compound	space group	case	functional	remark	result
TiS<sub>2</sub>	R-3m	small electron polaron	r2SCAN+rVV10	no self-trapped carrier was found	self-trapping energy 0.00 eV
AgBSe<sub>2</sub>	I-42d	small electron polaron	r2SCAN	no self-trapped carrier was found	self-trapping energy 0.00 eV
fibrous red P	P-1	self-trapped electron	r2SCAN+rVV10	no self-trapped carrier was found	self-trapping energy 0.00 eV
LiCl·H<sub>2</sub>O	Cmcm	small electron polaron	r2SCAN	no self-trapped carrier was found	self-trapping energy 0.00 eV
CsPrS<sub>2</sub>	R-3m	small electron polaron	r2SCAN+rVV10	no self-trapped carrier was found	self-trapping energy 0.00 eV
orthorhombic perovskite SrHfO<sub>3</sub>	Pnma	self-localized hole	r2SCAN	-	self-trapping energy 0.55 eV; level energy relative to the VBM (E − E<sub>VBM</sub>) 1.60 eV; structural distortion energy ΔE<sub>dist</sub> 1.05 eV; hopping barrier 0.19 eV
HgZnS2	Pmn21	self-trapped hole	r2SCAN	no self-trapped carrier was found	self-trapping energy 0.00 eV
C<sub>8</sub>H<sub>20</sub>Cl<sub>4</sub>N<sub>2</sub>Pb	P2<sub>1</sub>/c	self-localized hole	r2SCAN+rVV10	By its imaginary polar vibration the perfect crystal would distort at 0 K, and these numbers are for the undistorted form	self-trapping energy 0.29 eV; level energy relative to the VBM (E − E<sub>VBM</sub>) 1.09 eV; structural distortion energy ΔE<sub>dist</sub> 0.80 eV
Se<sub>2</sub>O<sub>5</sub>	P2<sub>1</sub>/c	small electron polaron	r2SCAN+rVV10	the carrier may be free	self-trapping energy 1.27 eV; trap level below the conduction band edge 3.11 eV; structural distortion energy ΔE<sub>dist</sub> 1.84 eV